Simulation summary

tetragonal CdBe3S4 (No. 121), substitutional phosphorus on the sulfur site (P_{S}) by the study of a defect (r²SCAN+rVV10, along one configuration coordinate) -> room-temperature width of the acceptor's emission band 0.40 eV, defect's Huang-Rhys factor 8.2